Formula & Space group & Theory & Result & measured \\
\hline
BaCaMgCl$_{6}$ & P$\bar{3}$1c & r2SCAN+rVV10 & E_above_hull 46 meV/atom; cohesive energy of the solid 4.21 eV per atom; ρ 2.65 g/cm3 & - \\
KLaO2 & R-3m & DFT (r2SCAN) & E_above_hull 0.0 meV/atom; cohesive energy of the solid 5.48 eV per atom; ρ 4.69 g/cm3 & density = 4.72 g/cm³ (α-NaFeO2 type, X-ray density) \\
C11H10N2 & P-1 & r2SCAN+rVV10 & E_above_hull 260 meV/atom; cohesive energy of the solid 5.04 eV per atom; ρ 1.33 g/cm3 & - \\
Na$_{3}$Fe$_{2}$SnO$_{6}$ & C2 & r2SCAN+U & E_above_hull 1 meV/atom; ρ 4.86 g/cm3; ΔE$_{f}$ with SOC -1.835 eV per atom & - \\
Y$_{2}$NiPtO$_{6}$ & P2$_{1}$/c & r2SCAN+U & E_above_hull 23 meV/atom; ρ 7.66 g/cm3; ΔE$_{f}$ with SOC -2.510 eV per atom & - \\
BaZnCrF$_{7}$ & P2$_{1}$/c & r2SCAN+U & E_above_hull 1 meV/atom; ρ 4.93 g/cm3 & - \\
CsYCrCl$_{6}$ & C2 & r2SCAN+U+rVV10 & E_above_hull 50 meV/atom; ρ 2.72 g/cm3 & - \\
LiAgS$_{4}$O$_{14}$ & P$\bar{1}$ & DFT (r2SCAN) & E_above_hull 10 meV/atom; cohesive energy of the solid 4.04 eV per atom; ρ 2.76 g/cm3 & - \\
barite-type europium(II) sulfate & - & DFT (r2SCAN) & E_above_hull 0.0 meV/atom; cohesive energy of the solid 5.10 eV per atom; ρ 5.36 g/cm3 & density = 5.409 g/cm³ (BaSO4 type, X-ray diffraction) \\
Li$_{3}$Ag(NO$_{3}$)$_{4}$ & R32 & DFT (r2SCAN) & E_above_hull 10 meV/atom; cohesive energy of the solid 3.88 eV per atom; ρ 2.99 g/cm3 & - \\
CsAg2TaTe4 & Ama2 & r2SCAN+rVV10 & E_above_hull 0.0 meV/atom; cohesive energy of the solid 3.70 eV per atom; ρ 6.09 g/cm3; ΔE$_{f}$ with SOC -0.516 eV per atom & - \\
CsSrSbSe4 & P21/m & r2SCAN+rVV10 & E_above_hull 21 meV/atom; cohesive energy of the solid 3.49 eV per atom; ρ 4.51 g/cm3; ΔE$_{f}$ with SOC -1.156 eV per atom & - \\